r2SCAN+U+rVV10 gives hexagonal potassium vanadium chloride K5V3Cl12 (P-62m) a Fermi-level density of states of 0.36 per eV per atom.

r2SCAN predicts that tetragonal barium zinc nitride Ba4Zn4N (I4/mmm) has a Fermi-level density of states of 0.74 per eV per atom.

r2SCAN predicts that orthorhombic CaMgAgZn2 intermetallic (Imm2) has a Fermi-level density of states of 0.50 per eV per atom.

r2SCAN predicts that orthorhombic zirconium niobium nitride Zr3NbN3 (Cmcm) has a Fermi-level density of states of 0.48 per eV per atom.

r2SCAN gives Gd2YN3 (P-3m1) a Fermi-level density of states of 0.016 per eV per atom.

r2SCAN predicts that tetragonal SrPd2SiP (I4mm) has a Fermi-level density of states of 0.41 per eV per atom.

r2SCAN gives tetragonal palladium gallium germanide Pd7GaGe2 (I4/mmm) a Fermi-level density of states of 0.29 per eV per atom.

r2SCAN predicts that orthorhombic FePt3Cu2 intermetallic (Cmmm) has a Fermi-level density of states of 0.37 per eV per atom.